DFT results

glassy cobalt-zirconium-boron (86 at.% Co, 7 at.% Zr and 7 at.% B) was studied in r²SCAN (remark: a learned potential made the glass), where its vibrational entropy at 300 K equals 3.46 k_B per atom and its zero-point energy equals 39.6 meV/atom. La2SnP (#63) was studied in r2SCAN+rVV10, where its energy above hull equals 27 meV/atom, its cohesive energy equals 5.22 eV/atom, its states at Fermi level equals 0.48 per eV per atom, its unenhanced Sommerfeld coefficient equals 4.48 mJ/(mol K²), its density equals 5.94 g/cm³ and its formation energy with spin-orbit coupling equals -1.357 eV/atom. Within r²SCAN, Hf3CoIn (#11) is found to have an energy above hull of 110 meV/atom, a cohesive energy of 5.43 eV/atom, a states at Fermi level of 0.70 per eV per atom, an unenhanced Sommerfeld coefficient of 8.25 mJ/(mol K²), a density of 11.87 g/cm³ and a formation energy with spin-orbit coupling of -0.194 eV/atom. Within r²SCAN, ZrIr2Zn (Fm-3m) is found to have an energy above hull of 0.0 meV/atom, a cohesive energy of 6.09 eV/atom, a states at Fermi level of 0.08 per eV per atom, an unenhanced Sommerfeld coefficient of 0.72 mJ/(mol K²), a density of 14.36 g/cm³ and a formation energy with spin-orbit coupling of -0.713 eV/atom.